Simulation summary

crystal & symmetry & theory & result \\
\hline
rubidium pentafluoroantimonate (Rb2SbF5) & Cmcm, no. 63 & r2SCAN & unit cell volume 596.5 Å³; number of formula units Z 4 \\
ScGaInBN4 & Pm, no. 6 & PET-OMat-S (machine-learned potential) & unit cell volume (8 atoms) 94.42 Å³; volume per atom 11.80 Å³ \\
NaMgHBr2 & Pmmm, no. 47 & MACE-MPA-0 (machine-learned potential) & unit cell volume (Z = 1) 107.5 Å³; volume per atom 21.50 Å³ \\
tetragonal BaTiO3 & P4mm & PET-MAD-S 1.6 (machine-learned potential) & unit cell volume 64.72 Å³; number of atoms in the cell 5; volume per atom 12.94 Å³ \\
In2O3 & C2/m & PET-OMAD-S+D3(BJ) (machine-learned potential) & unit cell volume 260.0 Å³; number of atoms in the cell 20 \\
Cr4MoN5 & P-6m2 & revPBE & unit cell volume (10 atoms) 86.39 Å³; volume per atom 8.639 Å³ \\
hexagonal Sc3In & P6_3/mmc, no. 194 & r²SCAN+SOC & unit cell volume (8 atoms) 185.6 Å³ \\
Ti2NbGe6 & C222 & PET-OMat-S (machine-learned potential) & unit cell volume 292.9 Å³; number of atoms in the cell 18 \\
LiAg6Cd & C2/m, no. 12 & r2SCAN & unit cell volume 276.5 Å³; number of formula units Z 2; volume per atom 17.28 Å³ \\
ordered Cd0.6Hg0.4Se & Imm2, no. 44 & Stillinger-Weber (force field) & unit cell volume 557.3 Å³; number of atoms in the cell 20; volume per atom 27.87 Å³ \\
yttrium hexaboride (YB6) & Pm-3m, no. 221 & r2SCAN & unit cell volume 68.39 Å³; number of atoms in the cell 7 \\
IrRh & P4/mmm, no. 123 & PBE & unit cell volume (Z = 1) 28.51 Å³; volume per atom 14.25 Å³ \\
VHf3S7Se & P3m1, no. 156 & rVV10 & unit cell volume (Z = 1) 263.4 Å³ \\
CaPrNi2O6 & P2_1/m, no. 11 & r2SCAN & unit cell volume (Z = 2) 212.4 Å³; volume per atom 10.62 Å³ \\
LaPtBeH & P4/nmm, no. 129 & r2SCAN & unit cell volume (Z = 2) 129.6 Å³ \\
Y7CdIn8Te16 & R-3m & HSEsol & unit cell volume (hexagonal axes) 3071 Å³; number of atoms in the cell 96; volume per atom 31.99 Å³ \\
CaNi14FeO16 & Cmmm & r²SCAN+U & unit cell volume 605.4 Å³; number of atoms in the cell 64 \\
W2Nb2CN3 & Amm2, no. 38 & MACE-MPA-0 (machine-learned potential) & unit cell volume 168.1 Å³; number of formula units Z 2 \\
Co3Pd & Imm2 & MACE-MPA-0 (machine-learned potential) & unit cell volume 97.38 Å³; number of atoms in the cell 8 \\
Sr2MgIn3 & Cm, no. 8 & MACE-MPA-0 (machine-learned potential) & unit cell volume (Z = 2) 363.8 Å³; volume per atom 30.31 Å³ \\
Zn3HgS2Se2 & C2, no. 5 & MACE-MPA-0 (machine-learned potential) & unit cell volume 375.3 Å³; number of formula units Z 2 \\
BaCuBi & P6_3/mmc, no. 194 & MACE-MPA-0 (machine-learned potential) & unit cell volume (Z = 2) 185.4 Å³ \\
BaIn2Al2 & I4/mmm, no. 139 & r2SCAN & unit cell volume (Z = 2) 266.5 Å³; volume per atom 26.65 Å³ \\
InAl2N3 & Cmc2_1, no. 36 & PBEsol & unit cell volume 285.1 Å³; number of atoms in the cell 24 \\